PBEsol gives CrZn12 (Im-3) (remark: not the ground state) a near-Fermi-level density of states (DOS, window half-width ≈ 0.4 eV) of 0.419 states/eV per atom, a spin polarisation near the Fermi level of -1.88 % and a maximum site-projected spin moment of 2.301 μ_B.
r2SCAN+rVV10 with HSE06 band edges gives Cmcm AgCuS(010) on I-42d CuInSe2(110) a VBO (AgCuS relative to CuInSe2) of 0.103 eV and a CBO (AgCuS relative to CuInSe2) of 0.490 eV.
PBEsol predicts that Rb2Li2SeTe (P4mm) (on the lattice of K2Li2SeTe) has a minimum optical phonon frequency ω_min at the Γ point (imaginary modes negative) of 66.42 cm^-1.
r2SCAN+rVV10 gives PbRb2O2 (P-1, triclinic) a Pugh's ductility index (B/G) of 2.05, a speed of sound (longitudinal) of 2.67 km/s, a transverse sound velocity of 1.45 km/s, a Debye sound velocity vD of 1.62 km/s, a Debye temperature of 166 K and a minimum lattice thermal conductivity κ_min of 0.37 W/(m K).